LaMg<sub>2</sub>PtGe (lanthanum magnesium platinum germanide) (I4mm)
functional: DFT (r2SCAN)
states at the Fermi level: 0.35 per eV per atom